Computed values

r²SCAN predicts that hexagonal ZrZnAl [P-6m2] has an energy above the convex hull of 11 meV/atom, a cohesive energy of the solid of 4.09 eV per atom, a density of states at the Fermi level of 0.35 per eV per atom, a bare linear specific-heat coefficient γb of 2.46 mJ/(mol K²) and a volumetric mass density of 5.84 g/cc.

r²SCAN gives tetragonal La2TiIr4Ga3 [P-4m2] an energy above the convex hull of 21 meV/atom, a cohesive energy of the solid of 5.80 eV per atom, a density of states at the Fermi level of 0.52 per eV per atom, a bare linear specific-heat coefficient γb of 12.3 mJ/(mol K²), a volumetric mass density of 11.34 g/cc and an E_form (SOC) of -0.830 eV per atom.

r²SCAN predicts that Ca3Mg2In4 [C2/m] has an energy above the convex hull of 21 meV/atom, a cohesive energy of the solid of 2.60 eV per atom, a density of states at the Fermi level of 0.32 per eV per atom, a bare linear specific-heat coefficient γb of 6.75 mJ/(mol K²) and a volumetric mass density of 4.31 g/cc.

r²SCAN gives tetragonal YScMg4Zn2 [P-4m2] an energy above the convex hull of 61 meV/atom, a cohesive energy of the solid of 2.41 eV per atom, a density of states at the Fermi level of 0.39 per eV per atom, a bare linear specific-heat coefficient γb of 7.44 mJ/(mol K²) and a volumetric mass density of 3.64 g/cc.

r²SCAN predicts that ScPd2Zn9 [R-3m] has an energy above the convex hull of 81 meV/atom, a cohesive energy of the solid of 2.41 eV per atom, a density of states at the Fermi level of 0.27 per eV per atom, a bare linear specific-heat coefficient γb of 7.7 mJ/(mol K²) and a volumetric mass density of 8.00 g/cc.

r²SCAN gives monoclinic Tb8Rh5C12 [C2/m] an energy above the convex hull of 0.0 meV/atom, a density of states at the Fermi level of 0.21 per eV per atom, a bare linear specific-heat coefficient γb of 12.8 mJ/(mol K²) and a volumetric mass density of 8.71 g/cc.

r²SCAN predicts that YFeNiSi2 [I-4m2] has an energy above the convex hull of 10 meV/atom, a cohesive energy of the solid of 5.27 eV per atom, a density of states at the Fermi level of 0.55 per eV per atom, a bare linear specific-heat coefficient γb of 6.50 mJ/(mol K²) and a volumetric mass density of 5.72 g/cc.

r²SCAN gives ScAlGe2 [I4/mmm] an energy above the convex hull of 95 meV/atom, a cohesive energy of the solid of 4.23 eV per atom, a density of states at the Fermi level of 0.30 per eV per atom, a bare linear specific-heat coefficient γb of 2.84 mJ/(mol K²) and a volumetric mass density of 5.10 g/cc.